Crystal; Space group; Method; Result
KTiI₃ (potassium titanium iodide); P1, #1; r2SCAN+U+rVV10 shifted to the HSE06 gap; "calculated absorption edge offset above E_g 0.44 eV; optical absorption edge at 10 μm⁻¹ (direct transitions only) 4.24 eV; direct optical absorption coefficient α at λ = 589 nm 0.00 per μm; theoretical maximum power conversion efficiency of a 0.5 μm thick solar cell from direct absorption 7.2 %"
La10S19; P42/n; r2SCAN shifted to the HSE06 gap; "calculated absorption edge offset above E_g 1.16 eV; optical absorption edge at 10 μm⁻¹ (direct transitions only) 2.74 eV; direct optical absorption coefficient α at λ = 589 nm 0.057 per μm; theoretical maximum power conversion efficiency of a 0.5 μm thick solar cell from direct absorption 7.0 %"
Cs2PdIrO4; Amm2; r2SCAN shifted to the HSE06 gap; "calculated absorption edge offset above E_g 0.04 eV; optical absorption edge at 10 μm⁻¹ (direct transitions only) 2.63 eV; direct optical absorption coefficient α at λ = 589 nm 0.00 per μm; theoretical maximum power conversion efficiency of a 0.5 μm thick solar cell from direct absorption 9.7 %"
SrCeS3; Pnma; r2SCAN shifted to the HSE06 gap; "calculated absorption edge offset above E_g 0.22 eV; optical absorption edge at 10 μm⁻¹ (direct transitions only) 1.88 eV; direct optical absorption coefficient α at λ = 589 nm 18 per μm; theoretical maximum power conversion efficiency of a 0.5 μm thick solar cell from direct absorption 25.0 %"
HgAsP; R3m, #160; r2SCAN+rVV10 shifted to the HSE06 gap; "calculated absorption edge offset above E_g 0.70 eV; optical absorption edge at 10 μm⁻¹ (direct transitions only) 1.75 eV; direct optical absorption coefficient α at λ = 589 nm 38 per μm; theoretical maximum power conversion efficiency of a 0.5 μm thick solar cell from direct absorption 13.7 %"
Ca₃CdON₂; P4/mmm, #123; r2SCAN shifted to the HSE06 gap; "calculated absorption edge offset above E_g 1.55 eV; optical absorption edge at 10 μm⁻¹ (direct transitions only) 2.92 eV; direct optical absorption coefficient α at λ = 589 nm 0.29 per μm; theoretical maximum power conversion efficiency of a 0.5 μm thick solar cell from direct absorption 3.7 %"
Cs₂Sr₂BiAs (cesium strontium bismuth arsenide); P4mm, #99; r2SCAN+rVV10 shifted to the HSE06 gap; "calculated absorption edge offset above E_g 0.47 eV; optical absorption edge at 10 μm⁻¹ (direct transitions only) 2.32 eV; direct optical absorption coefficient α at λ = 589 nm 3.6 per μm; theoretical maximum power conversion efficiency of a 0.5 μm thick solar cell from direct absorption 21.1 %"
RbCrGeSe₃; P2₁/m, #11; r2SCAN+rVV10 shifted to the HSE06 gap; "calculated absorption edge offset above E_g 0.29 eV; optical absorption edge at 10 μm⁻¹ (direct transitions only) 1.94 eV; direct optical absorption coefficient α at λ = 589 nm 9.5 per μm; theoretical maximum power conversion efficiency of a 0.5 μm thick solar cell from direct absorption 24.8 %"
Cs₃Pb₂PaTe₆ (cesium lead protactinium telluride); C2/m, #12; r2SCAN+rVV10 shifted to the HSE06 gap; "calculated absorption edge offset above E_g 0.23 eV; optical absorption edge at 10 μm⁻¹ (direct transitions only) 2.35 eV; direct optical absorption coefficient α at λ = 589 nm 0.13 per μm; theoretical maximum power conversion efficiency of a 0.5 μm thick solar cell from direct absorption 16.9 %"
Tl3La2NpSe6; C2/m; r2SCAN+rVV10 shifted to the HSE06 gap; "calculated absorption edge offset above E_g 0.04 eV; optical absorption edge at 10 μm⁻¹ (direct transitions only) 2.25 eV"
Li2AgTcCl8; C2/m; r2SCAN shifted to the HSE06 gap; "calculated absorption edge offset above E_g 0.02 eV; optical absorption edge at 10 μm⁻¹ (direct transitions only) 1.37 eV; theoretical maximum power conversion efficiency of a 0.5 μm thick solar cell from direct absorption 33.1 %"
TlTaOBr₂Cl₂; C2, #5; r2SCAN+rVV10 shifted to the HSE06 gap; "calculated absorption edge offset above E_g 0.47 eV; optical absorption edge at 10 μm⁻¹ (direct transitions only) 3.22 eV; direct optical absorption coefficient α at λ = 589 nm 0.00 per μm; theoretical maximum power conversion efficiency of a 0.5 μm thick solar cell from direct absorption 5.5 %"
RbLaPuCl₆ (rubidium lanthanum plutonium chloride); P3̄1c, #163; r2SCAN+rVV10 shifted to the HSE06 gap; "calculated absorption edge offset above E_g 0.00 eV; optical absorption edge at 10 μm⁻¹ (direct transitions only) 1.73 eV; direct optical absorption coefficient α at λ = 589 nm 5.9 per μm; theoretical maximum power conversion efficiency of a 0.5 μm thick solar cell from direct absorption 27.8 %"
Li₄AlCrO₆ (lithium aluminum chromium oxide); C2, #5; r2SCAN+U shifted to the HSE06 gap; "calculated absorption edge offset above E_g 0.08 eV; optical absorption edge at 10 μm⁻¹ (direct transitions only) 2.31 eV; direct optical absorption coefficient α at λ = 589 nm 5.6 per μm; theoretical maximum power conversion efficiency of a 0.5 μm thick solar cell from direct absorption 20.6 %"
TlNpTiO₆ (thallium neptunium titanium oxide); P312, #149; r2SCAN shifted to the HSE06 gap+SOC; "calculated absorption edge offset above E_g 0.15 eV; optical absorption edge at 10 μm⁻¹ (direct transitions only) 3.15 eV; direct optical absorption coefficient α at λ = 589 nm 1.1 per μm; theoretical maximum power conversion efficiency of a 0.5 μm thick solar cell from direct absorption 19.4 %"
MoN₂ (molybdenum dinitride); P6₃/mmc, #194; r2SCAN shifted to the HSE06 gap; "calculated absorption edge offset above E_g 0.00 eV; optical absorption edge at 10 μm⁻¹ (direct transitions only) 1.86 eV; direct optical absorption coefficient α at λ = 589 nm 18 per μm; theoretical maximum power conversion efficiency of a 0.5 μm thick solar cell from direct absorption 30.6 %"
V(CO₃)₂ (vanadium(IV) carbonate); I4̄2d, #122; r2SCAN+U shifted to the HSE06 gap; "calculated absorption edge offset above E_g 0.22 eV; optical absorption edge at 10 μm⁻¹ (direct transitions only) 3.61 eV; direct optical absorption coefficient α at λ = 589 nm 0.00 per μm; theoretical maximum power conversion efficiency of a 0.5 μm thick solar cell from direct absorption 10.5 %"
BaLa₂S₄ (barium lanthanum sulfide); Cmcm, #63; r2SCAN+rVV10 shifted to the HSE06 gap; "calculated absorption edge offset above E_g 0.37 eV; optical absorption edge at 10 μm⁻¹ (direct transitions only) 3.57 eV; direct optical absorption coefficient α at λ = 589 nm 0.00 per μm; theoretical maximum power conversion efficiency of a 0.5 μm thick solar cell from direct absorption 6.2 %"
Ra₄CaU₃O₁₂ (radium calcium uranium oxide); C2/m, #12; r2SCAN+U shifted to the HSE06 gap; "calculated absorption edge offset above E_g 0.00 eV; optical absorption edge at 10 μm⁻¹ (direct transitions only) 2.16 eV; direct optical absorption coefficient α at λ = 589 nm 6.1 per μm; theoretical maximum power conversion efficiency of a 0.5 μm thick solar cell from direct absorption 18.1 %"
BaAgScSe₃ (barium silver scandium selenide); Pnma, #62; r2SCAN+rVV10 shifted to the HSE06 gap; "calculated absorption edge offset above E_g 0.28 eV; optical absorption edge at 10 μm⁻¹ (direct transitions only) 2.87 eV; direct optical absorption coefficient α at λ = 589 nm 1.0 per μm; theoretical maximum power conversion efficiency of a 0.5 μm thick solar cell from direct absorption 18.0 %"
C19H9F6O3P; R-3c; r2SCAN+rVV10 shifted to the HSE06 gap; "calculated absorption edge offset above E_g 0.00 eV; optical absorption edge at 10 μm⁻¹ (direct transitions only) 2.70 eV; direct optical absorption coefficient α at λ = 589 nm 0.00 per μm; theoretical maximum power conversion efficiency of a 0.5 μm thick solar cell from direct absorption 9.8 %"
CuAl5Te8; P-42m; r2SCAN+rVV10 shifted to the HSE06 gap; "calculated absorption edge offset above E_g 0.48 eV; optical absorption edge at 10 μm⁻¹ (direct transitions only) 2.91 eV; direct optical absorption coefficient α at λ = 589 nm 1.1 per μm; theoretical maximum power conversion efficiency of a 0.5 μm thick solar cell from direct absorption 16.8 %"
RbTlSiTe₂S; C2/m, #12; r2SCAN+rVV10 shifted to the HSE06 gap; "calculated absorption edge offset above E_g 0.15 eV; optical absorption edge at 10 μm⁻¹ (direct transitions only) 2.90 eV; direct optical absorption coefficient α at λ = 589 nm 0.00 per μm; theoretical maximum power conversion efficiency of a 0.5 μm thick solar cell from direct absorption 13.8 %"
YBiO₄ (yttrium bismuth oxide); P2₁/c, #14; r2SCAN shifted to the HSE06 gap; "calculated absorption edge offset above E_g 0.20 eV; optical absorption edge at 10 μm⁻¹ (direct transitions only) 2.96 eV; direct optical absorption coefficient α at λ = 589 nm 0.00 per μm; theoretical maximum power conversion efficiency of a 0.5 μm thick solar cell from direct absorption 12.5 %"